First-principles data

Calculations on SrNb2Se4 [Pmn21] with r2SCAN+rVV10 yield a volume of the unit cell of 332.4 Å³ and a number of formula units Z of 2. Calculations on NaCu3ZrTeSeS2 [Cm] with DFT (PBEsol) yield a volume of the unit cell (18 atoms) of 388.0 Å³. With HSE06 hybrid DFT, we obtain for LiNiO6I [P312] a volume of the unit cell (9 atoms) of 97.80 Å³ and a volume per atom of 10.87 Å³. Calculations on BaPdP2 [Cmcm] with DFT (PBEsol) yield a volume of the unit cell (16 atoms) of 444.5 Å³. Calculations on PtSnS [Pca21] with OFR2 yield a volume of the unit cell (12 atoms) of 230.5 Å³. With r2SCAN meta-GGA, we obtain for LiAlW2Si3N8 [Cm] a volume of the unit cell of 314.1 Å³ and a number of formula units Z of 2. Calculations on BaFeCoAs2 [I-4m2] with DFT (PBE) yield a volume of the unit cell (Z = 2) of 198.6 Å³. With r2SCAN+SOC, we obtain for Ba2MgIn3 [Cm] a volume of the unit cell of 396.2 Å³ and a number of formula units Z of 2. Calculations on YMn5Si3 [Cmcm] with r2SCAN meta-GGA yield a volume of the unit cell (36 atoms) of 549.4 Å³. With MACE-MPA-0 (machine-learned potential), we obtain for Mo3MnAl2 [P4mm] a volume of the unit cell (6 atoms) of 87.56 Å³. With r2SCAN meta-GGA, we obtain for Li8SnSi [R3m] a volume of the unit cell (hexagonal axes) of 507.6 Å³ and a number of formula units Z of 3. With MACE-MPA-0 (machine-learned potential), we obtain for LaAlOSe2 [C2/m] a volume of the unit cell of 385.6 Å³ and a number of atoms in the cell of 20. Calculations on K2Cu4Si3Te9 [Im-3] with r2SCAN+rVV10 yield a volume of the unit cell (Z = 4) of 2272 Å³. With r2SCAN meta-GGA, we obtain for Pd8CuSb2 [Immm] a volume of the unit cell of 354.2 Å³ and a number of atoms in the cell of 22. Calculations on CdSnO3 [C2/m] with DFT (PBE) yield a volume of the unit cell of 291.4 Å³ and a number of formula units Z of 4. Calculations on BaSrIn2P2 [P-3m1] with MACE-MPA-0 (machine-learned potential) yield a volume of the unit cell (6 atoms) of 177.4 Å³. With r2SCAN meta-GGA, we obtain for Li31MnPO7Cl16 [P4mm] a volume of the unit cell of 795.2 Å³ and a number of atoms in the cell of 56. With r2SCAN+rVV10, we obtain for Ge2SeS [R3m] a volume of the unit cell (hexagonal axes) of 269.4 Å³, a number of formula units Z of 3 and a volume per atom of 22.45 Å³. Calculations on CaZnO2 [I41/amd] with SevenNet-0 (machine-learned potential) yield a volume of the unit cell (16 atoms) of 194.5 Å³ and a volume per atom of 12.15 Å³. With PET-OMat-S (machine-learned potential), we obtain for Cs3RbN6Cl2 [P4] a volume of the unit cell of 321.1 Å³ and a number of formula units Z of 1. With MACE-MPA-0 (machine-learned potential), we obtain for LaSbO4 [Pbcn] a volume of the unit cell (24 atoms) of 369.3 Å³ and a volume per atom of 15.39 Å³. With DFT (PBEsol), we obtain for TiVMnCo [P4mm] a volume of the unit cell of 48.44 Å³ and a number of atoms in the cell of 4. Calculations on Li2BaSbP [I4mm] with MS-PBEl yield a volume of the unit cell of 237.9 Å³ and a number of atoms in the cell of 10. With HSE06+D3(BJ), we obtain for WNbS2Se2 [P-6m2] a volume of the unit cell (6 atoms) of 110.9 Å³ and a volume per atom of 18.48 Å³. With SevenNet-l3i5 (machine-learned potential), we obtain for Cu4HfSnO8 [P2/m] a volume of the unit cell (Z = 1) of 166.1 Å³. Calculations on Y4PNS2 [P2/m] with r2SCAN meta-GGA yield a volume of the unit cell (8 atoms) of 159.8 Å³. Calculations on VW2C2 [Immm] with HSE12s+SOC yield a volume of the unit cell of 109.1 Å³ and a number of atoms in the cell of 10. Calculations on IrAl3 [P63/mmc] with PET-OMAD-S (machine-learned potential) yield a volume of the unit cell (Z = 2) of 122.1 Å³ and a volume per atom of 15.26 Å³. With GFN1-xTB (tight binding), we obtain for NaCl-type gallium monoarsenide a volume of the unit cell of 157.0 Å³ and a number of atoms in the cell of 8. Calculations on CaHfCl6 [R-3] with DFT (PBEsol) yield a volume of the unit cell (hexagonal axes, 24 atoms) of 631.0 Å³. With r2SCAN meta-GGA, we obtain for MgCdSe2 [P3m1] a volume of the unit cell of 110.1 Å³ and a number of formula units Z of 1. With PET-OMAD-S (machine-learned potential), we obtain for Li4ICl3 [Pm-3m] a volume of the unit cell (8 atoms) of 152.7 Å³.